DFT results

HoWN3 [Pnma]
functional: PBE
unit cell volume (Z = 4): 237.8 Å³
volume per atom: 11.89 Å³

Na2LiTe3 [Cmcm]
functional: PET-OMat-S (machine-learned potential)
unit cell volume: 736.5 Å³
number of atoms in the cell: 24

ZrTa2Ga4 [I4/mmm]
functional: SCAN+rVV10
unit cell volume: 231.9 Å³
number of formula units Z: 2

ZrV2C [Cmcm]
functional: MACE-MPA-0 (machine-learned potential)
unit cell volume (Z = 4): 206.0 Å³

ordered AlTe0.25Se0.25S0.5 [R3m]
functional: SevenNet-0+D3(BJ) (machine-learned potential)
unit cell volume (hexagonal axes, 24 atoms): 574.5 Å³

Co2LiSn [Fm-3m]
functional: r2SCAN
unit cell volume (Z = 4): 202.9 Å³

Mn2CoCd [F-43m]
functional: SevenNet-0 (machine-learned potential)
remark: not the ground state
unit cell volume (Z = 4): 237.8 Å³

ScAlN2 [P3m1]
functional: PBE
unit cell volume (4 atoms): 50.24 Å³
volume per atom: 12.56 Å³

LiBe2GaSe4 [I-42m]
functional: r2SCAN+rVV10
unit cell volume: 313.4 Å³
number of atoms in the cell: 16

Ti4N4SO [Cm]
functional: PBEsol
unit cell volume (20 atoms): 332.1 Å³
volume per atom: 16.61 Å³

CeNb2O6 [Pmma]
functional: r2SCAN+U
unit cell volume: 247.1 Å³
number of atoms in the cell: 18
volume per atom: 13.73 Å³

K2NaLuF6 [I4/m]
functional: PBEsol
unit cell volume: 320.9 Å³
number of formula units Z: 2

Li5PS [P4/mmm]
functional: MACE-MPA-0 (machine-learned potential)
unit cell volume: 100.5 Å³
number of formula units Z: 1
volume per atom: 14.35 Å³

CuAu-ordered GaAlAs2
functional: HSE06
unit cell volume: 91.72 Å³
number of formula units Z: 1

Zr4Te3SeH4I4 [R3m]
functional: r2SCAN+rVV10
unit cell volume (hexagonal axes, 48 atoms): 1084 Å³

Mn2Co4Zn2C [I4/mmm]
functional: r2SCAN
unit cell volume: 201.4 Å³
number of formula units Z: 2